DFT results

formula; space group; theory; result
WCu4Al3; #139; DFT-r2SCAN; "volume of the unit cell 209.8 Å³; number of atoms in the cell 16"
Ca2Cd2As2S; R-3m; r²SCAN+rVV10; "unit-cell volume (hexagonal axes) 496.6 Å³; number of formula units Z 3"
HfZrSi2; P4/mmm; DFT-r2SCAN; "conventional cell volume 77.47 Å³; number of formula units Z 1"
Nb4AlC3 MAX phase; -; DFT-r2SCAN; "unit-cell volume 207.5 Å³; number of formula units Z 2"